- CsCl-type ScAu: BEEF-vdW unit-cell volume (2 atoms) 40.16 Å³, volume per atom 20.08 Å³
- monoclinic Ni2RhCu2 (C2/m): DFT (r2SCAN) conventional cell volume 116.4 Å³, number of formula units Z 2
- cubic ordered Hg0.75Cd0.25S (P-43m): AM05 volume of the conventional unit cell (8 atoms) 206.3 Å³
- trigonal AgPt (P-3m1): EAM (force field) volume of the conventional unit cell (Z = 2) 63.20 Å³
- rhombohedral Pb4CdTe5 (R-3m): DFT (LDA) volume of the unit cell (hexagonal axes) 926.9 Å³, number of atoms in the cell 30
- monoclinic Ba4RhAsBrCl (P2/m): DFT (r2SCAN) cell volume (8 atoms) 287.8 Å³
- cubic CsW2N6 (Fd-3m): DFT (PBE) conventional cell volume 1241 Å³, number of atoms in the cell 72
- L12 ZnPt3 (Pm-3m): PET-OMat-S (machine-learned potential) volume of the conventional unit cell 60.58 Å³, number of atoms in the cell 4
- IrSiPo (P21/c): r²SCANh conventional cell volume 246.0 Å³, number of atoms in the cell 12
- tetragonal K2CdCl2F2 (I4/mmm): DFT (r2SCAN) unit cell volume (14 atoms) 309.7 Å³
- tetragonal Mg2Y2ZnAu3 (I4mm): vdW-DF unit cell volume 336.2 Å³, number of formula units Z 2
- monoclinic RbKCaSnO4 (P2/m): optB88-vdW unit cell volume (Z = 1) 124.7 Å³
- trigonal K3MgCd2F9 (P-3m1): DFT (r2SCAN) unit-cell volume 229.6 Å³, number of formula units Z 1
- rhombohedral InAl5N4P2 (R3): DFT (r2SCAN) cell volume V (hexagonal axes) 541.6 Å³, number of formula units Z 3
- monoclinic Ba3LaO4 (C2/m): vdW-DF2 volume of the conventional unit cell (Z = 2) 342.8 Å³
- orthorhombic W2CrO9 (Cmmm): DFT (r2SCAN) unit-cell volume (Z = 2) 340.0 Å³
- orthorhombic MnNbO4 (Cmmm): MACE-MPA-0 (machine-learned potential) (remark: not the ground state) unit cell volume 142.8 Å³, number of formula units Z 2
- cubic Mg3NiO4 (Pm-3m): DFT (LDA) (remark: not the ground state) conventional cell volume (Z = 1) 70.76 Å³, volume per atom 8.845 Å³
- Hf2Nb2CN (Cmmm): PET-OMAD-S (machine-learned potential) unit-cell volume (Z = 2) 174.9 Å³, volume per atom 14.58 Å³
- LaAu2Al (R-3m): DFT (LDA) unit cell volume (hexagonal axes) 259.0 Å³, number of formula units Z 3
- hexagonal TiPdAl (P-62m): hybrid DFT (HSE06) cell volume V 139.1 Å³, number of atoms in the cell 9, volume per atom 15.46 Å³
- tetragonal ZrTiCu (P4/nmm): MACE-MPA-0 (machine-learned potential) volume of the unit cell (6 atoms) 104.7 Å³
- perovskite potassium trifluoronickelate: DFT (PBE) volume of the unit cell (Z = 1) 66.84 Å³, volume per atom 13.37 Å³
- rhombohedral CdHgZn5Te7 (R3m): CAM-B3LYP unit-cell volume (hexagonal axes) 1295 Å³, number of atoms in the cell 42
- monoclinic LaAuTe2 (Pc): MACE-MPA-0+D3(BJ) (machine-learned potential) unit cell volume 288.4 Å³, number of atoms in the cell 8, volume per atom 36.05 Å³
- tetragonal KAlSe2 (I-42d): PET-OMAD-S (machine-learned potential) unit cell volume 450.4 Å³, number of atoms in the cell 16, volume per atom 28.15 Å³
- cubic NaCdF3 (Pm-3m): r²SCAN+rVV10 conventional cell volume 82.60 Å³, number of formula units Z 1, volume per atom 16.52 Å³
- tribasic lead sulfate (Pb4O2(SO4)(OH)2): r²SCAN+rVV10 unit cell volume 455.1 Å³, number of atoms in the cell 30, volume per atom 15.17 Å³
- tetragonal ordered KCaAs0.5P0.5 (P4mm): DFT (PBE) unit cell volume 197.3 Å³, number of atoms in the cell 6
- CdMg3O4 (P-4m2): MACE-MPA-0 (machine-learned potential) unit-cell volume 106.1 Å³, number of atoms in the cell 8
- rhombohedral Y3ScO6 (R-3): MACE-MPA-0 (machine-learned potential) unit cell volume (hexagonal axes, 60 atoms) 869.7 Å³
- cubic KPd6TiS8 (Pm-3): DFT (r2SCAN) volume of the conventional unit cell (Z = 1) 291.0 Å³